DFT results

| compound | symmetry | theory | result |
|---|---|---|---|
| Am-Pt compound AmPt | Cmcm, #63 | DFT (r2SCAN) | Am 6d partial density of states at the Fermi level per eV per Am atom 0.25; Am 5f partial density of states at the Fermi level per eV per Am atom 1.87; Pt 5d partial density of states at the Fermi level per eV per Pt atom 0.33 |
| Y-Co-Ga compound Y₈CoGa₃ | P6₃mc, #186 | DFT (r2SCAN) | Y 4d partial density of states at the Fermi level per eV per Y atom 0.062; Co 3d partial density of states at the Fermi level per eV per Co atom 0.040; Ga 4s partial density of states at the Fermi level per eV per Ga atom 0.002; Ga 4p partial density of states at the Fermi level per eV per Ga atom 0.026 |
| Mg4GaGe3 | Pmm2 | DFT (r2SCAN) | Ga 4s partial density of states at the Fermi level per eV per Ga atom 0.077; Ga 4p partial density of states at the Fermi level per eV per Ga atom 0.33; Ge 4s partial density of states at the Fermi level per eV per Ge atom 0.062; Ge 4p partial density of states at the Fermi level per eV per Ge atom 0.35 |
| Zr-Zn-Ga compound ZrZn₂Ga₃ | Cmmm, #65 | DFT (r2SCAN) | Zr 4d partial density of states at the Fermi level per eV per Zr atom 0.61; Zn 3d partial density of states at the Fermi level per eV per Zn atom 0.010; Ga 4s partial density of states at the Fermi level per eV per Ga atom 0.032; Ga 4p partial density of states at the Fermi level per eV per Ga atom 0.17 |
| Nb-Pt compound Nb₅Pt | Cmmm, #65 | DFT (r2SCAN) | Nb 4d partial density of states at the Fermi level per eV per Nb atom 0.67; Pt 5d partial density of states at the Fermi level per eV per Pt atom 0.67 |
| MnFeB (manganese iron boride) | P1̄, #2 | DFT (r2SCAN) | Mn 3d partial density of states at the Fermi level per eV per Mn atom 0.48; Fe 3d partial density of states at the Fermi level per eV per Fe atom 0.49; B 2p partial density of states at the Fermi level per eV per B atom 0.12 |
| Sr-Mg-Au compound Sr₂MgAu₂ | Immm, #71 | DFT (r2SCAN) | Sr 4d partial density of states at the Fermi level per eV per Sr atom 0.52; Au 5d partial density of states at the Fermi level per eV per Au atom 0.042 |
| Sr-Y-In compound Sr₃YIn₄ | P4/mmm, #123 | DFT (r2SCAN) | Sr 4d partial density of states at the Fermi level per eV per Sr atom 0.40; Y 4d partial density of states at the Fermi level per eV per Y atom 0.89; In 5s partial density of states at the Fermi level per eV per In atom 0.043; In 5p partial density of states at the Fermi level per eV per In atom 0.50 |
| La₃RuTe₂ (lanthanum ruthenium telluride) | I4/mmm, #139 | r²SCAN+rVV10 | La 5d partial density of states at the Fermi level per eV per La atom 0.56; La 4f partial density of states at the Fermi level per eV per La atom 0.046; Ru 4d partial density of states at the Fermi level per eV per Ru atom 0.19; Te 5s partial density of states at the Fermi level per eV per Te atom 0.003; Te 5p partial density of states at the Fermi level per eV per Te atom 0.045 |
| Zr₃FeGa₃Ge₂ (zirconium iron gallium germanide) | P6̄2m, #189 | DFT (r2SCAN) | Zr 4d partial density of states at the Fermi level per eV per Zr atom 0.98; Fe 3d partial density of states at the Fermi level per eV per Fe atom 0.76; Ga 4s partial density of states at the Fermi level per eV per Ga atom 0.021; Ga 4p partial density of states at the Fermi level per eV per Ga atom 0.17; Ge 4s partial density of states at the Fermi level per eV per Ge atom 0.017; Ge 4p partial density of states at the Fermi level per eV per Ge atom 0.10 |
| La-Pd-Cu compound LaPdCu | P6̄m2, #187 | DFT (r2SCAN) | La 5d partial density of states at the Fermi level per eV per La atom 1.00; La 4f partial density of states at the Fermi level per eV per La atom 0.082; Pd 4d partial density of states at the Fermi level per eV per Pd atom 0.15; Cu 3d partial density of states at the Fermi level per eV per Cu atom 0.081 |
| Pt12AuIn3 | P4/mmm | DFT (r2SCAN) | Pt 5d partial density of states at the Fermi level per eV per Pt atom 1.06; Au 5d partial density of states at the Fermi level per eV per Au atom 0.43; In 5s partial density of states at the Fermi level per eV per In atom 0.19; In 5p partial density of states at the Fermi level per eV per In atom 0.12 |
| MgNi₆Ge₆ (magnesium nickel germanide) | P6/mmm, #191 | DFT (r2SCAN) | Ni 3d partial density of states at the Fermi level per eV per Ni atom 0.67; Ge 4s partial density of states at the Fermi level per eV per Ge atom 0.11; Ge 4p partial density of states at the Fermi level per eV per Ge atom 0.35 |
| AgCu₂O₄ (silver copper oxide) | I4₁/a, #88 | DFT (r2SCAN) | Ag 4d partial density of states at the Fermi level per eV per Ag atom 0.62; Cu 3d partial density of states at the Fermi level per eV per Cu atom 0.29; O 2p partial density of states at the Fermi level per eV per O atom 0.42 |
| Y-Cu-Ag compound YCu₄Ag | F4̄3m, #216 | DFT (r2SCAN) | Y 4d partial density of states at the Fermi level per eV per Y atom 1.13; Cu 3d partial density of states at the Fermi level per eV per Cu atom 0.19; Ag 4d partial density of states at the Fermi level per eV per Ag atom 0.026 |
| Ca-Ir-Sn compound Ca₄IrSn₈ | Pmm2, #25 | DFT (r2SCAN) | Ca 3d partial density of states at the Fermi level per eV per Ca atom 0.40; Ir 5d partial density of states at the Fermi level per eV per Ir atom 0.56; Sn 5s partial density of states at the Fermi level per eV per Sn atom 0.065; Sn 5p partial density of states at the Fermi level per eV per Sn atom 0.45 |
| Mg-Ag-In compound Mg₄Ag₃In₂ | C2/m, #12 | DFT (r2SCAN) | Ag 4d partial density of states at the Fermi level per eV per Ag atom 0.038; In 5s partial density of states at the Fermi level per eV per In atom 0.074; In 5p partial density of states at the Fermi level per eV per In atom 0.55 |
| La₄SnPTe₂ | P2/m, #10 | r²SCAN+rVV10 | La 5d partial density of states at the Fermi level per eV per La atom 0.48; La 4f partial density of states at the Fermi level per eV per La atom 0.067; Sn 5s partial density of states at the Fermi level per eV per Sn atom 0.002; Sn 5p partial density of states at the Fermi level per eV per Sn atom 0.15; P 3p partial density of states at the Fermi level per eV per P atom 0.045; Te 5s partial density of states at the Fermi level per eV per Te atom 0.002 |
| LaYRh2Ga2 | P-3m1 | DFT (r2SCAN) | La 5d partial density of states at the Fermi level per eV per La atom 0.57; La 4f partial density of states at the Fermi level per eV per La atom 0.086; Y 4d partial density of states at the Fermi level per eV per Y atom 0.53; Rh 4d partial density of states at the Fermi level per eV per Rh atom 0.40; Ga 4s partial density of states at the Fermi level per eV per Ga atom 0.042; Ga 4p partial density of states at the Fermi level per eV per Ga atom 0.55 |
| La-Rh-Ag compound La₆Rh₄Ag | Cmcm, #63 | DFT (r2SCAN) | La 5d partial density of states at the Fermi level per eV per La atom 0.62; La 4f partial density of states at the Fermi level per eV per La atom 0.060; Rh 4d partial density of states at the Fermi level per eV per Rh atom 0.11; Ag 4d partial density of states at the Fermi level per eV per Ag atom 0.027 |
| Tb-Cu-Al compound TbCu₄Al₈ | I4/mmm, #139 | DFT (r2SCAN) | Tb 5d partial density of states at the Fermi level per eV per Tb atom 0.58; Cu 3d partial density of states at the Fermi level per eV per Cu atom 0.067; Al 3p partial density of states at the Fermi level per eV per Al atom 0.18 |
| Ru-Pd-Zn compound RuPd₄Zn₅ | Pmmm, #47 | DFT (r2SCAN) | Ru 4d partial density of states at the Fermi level per eV per Ru atom 1.13; Pd 4d partial density of states at the Fermi level per eV per Pd atom 0.12; Zn 3d partial density of states at the Fermi level per eV per Zn atom 0.011 |
| MnSbSe₂ | P2₁/m, #11 | r²SCAN+rVV10 | Mn 3d partial density of states at the Fermi level per eV per Mn atom 0.32; Sb 5s partial density of states at the Fermi level per eV per Sb atom 0.012; Sb 5p partial density of states at the Fermi level per eV per Sb atom 0.13; Se 4p partial density of states at the Fermi level per eV per Se atom 0.37 |
| PrAuAl | Pnma | DFT (r2SCAN) | Pr 5d partial density of states at the Fermi level per eV per Pr atom 1.08; Au 5d partial density of states at the Fermi level per eV per Au atom 0.13; Al 3p partial density of states at the Fermi level per eV per Al atom 0.78 |